First-principles data

Formula; Space group; Theory; Result
orthorhombic V2NbTa2C5; Immm, No. 71; DFT (PBE); "conventional cell volume 209.4 Å³; number of formula units Z 2; volume per atom 10.47 Å³"
cubic PbHfO3; -; DFT (PBE); conventional cell volume (Z = 1) 72.44 Å³
monoclinic Rb4Hg2O; C2/m, No. 12; r2SCAN meta-GGA; conventional cell volume (14 atoms) 544.0 Å³
RbK4CuSb2; R-3m; SevenNet-0+D3(BJ) (machine-learned potential); "conventional cell volume (hexagonal axes) 815.0 Å³; number of formula units Z 3; volume per atom 33.96 Å³"
BC8 Ge; -; DFT (PBE); conventional cell volume (16 atoms) 352.3 Å³
hexagonal BaZnSi; P6_3/mmc, No. 194; HSE12s; conventional cell volume (Z = 2) 163.9 Å³
tetragonal BeSiP2; P-4m2, No. 115; r2SCAN meta-GGA; conventional cell volume (Z = 1) 66.56 Å³
orthorhombic Ti2VSi2Ge; Cmmm, No. 65; TM; "conventional cell volume 169.2 Å³; number of formula units Z 2"